Task: estimate the r2SCAN meta-GGA result for Hf4Zr8C8S5 [P-6m2].
Answer: unit-cell volume 371.2 Å³ and number of atoms in the cell 25